According to r2SCAN meta-GGA, zircon-type LuVO4 (I4_1/amd, No. 141) (temp. 600 K) has a κph ∥ a of 3.3 W/mK, a κL along b of 3.3 W/mK and a c-axis lattice thermal conductivity of 4.0 W/mK.

According to r2SCAN meta-GGA, α-NbO(PO4) (temp. 300 K) has a κph ∥ a of 12 W/mK, a κL along b of 12 W/mK and a c-axis lattice thermal conductivity of 6.4 W/mK.

At the r2SCAN meta-GGA level, post-perovskite CaRuO3 (temp. 600 K) shows a κph ∥ a of 12 W/mK, a κL along b of 4.4 W/mK and a c-axis lattice thermal conductivity of 7.3 W/mK.

At the r2SCAN+U level, BiMn(BO3)2 (P-1) (at 300 K) shows a κL of 4.1 W/mK, an isotopically pure lattice thermal conductivity of 4.1 W/mK, a phonon thermal conductivity κph in grains of size 100 nm of 3.2 W/mK, a phonon thermal diffusivity Dph of 1.6 mm²/s, a volumetric heat capacity at constant volume of 2.50 MJ/(m³ K) and a heat-capacity-weighted relative anharmonic linewidth (% of phonon frequency) of 2.9.

At the r2SCAN meta-GGA level, Nd3GaO6 (Cmc21) (at 300 K) shows a κph ∥ a of 4.4 W/mK, a κL along b of 3.8 W/mK and a c-axis lattice thermal conductivity of 5.8 W/mK.